DFT results

Ba2Cu2FeO6 (C2/m) by r²SCAN+U → net spin moment 0.18 μB per atom
Ni3In (Pm-3m), -1% uniaxial strain along [110] by r²SCAN+rVV10 → net spin moment 0.23 μB per atom
CuMgCrTe3 (copper magnesium chromium telluride) (P63mc, #186) by r²SCAN+rVV10 (remark: the magnetic order is undecided) → net spin moment 0.50 μB per atom
Mn-Fe-Ni compound Mn2Fe3Ni3 (Pmm2, #25) by r2SCAN → net spin moment 2.35 μB per atom